DFT results

Si15As11 (P2/m), temperature: 300 by r²SCAN -> r2SCAN BTE 4ph share of heat-carrying phonon scattering at T = 300 K 9.0 %, Λ at κ_cum/κ_L = 0.5 (r2SCAN phonon BTE, 300 K) 178.0 nm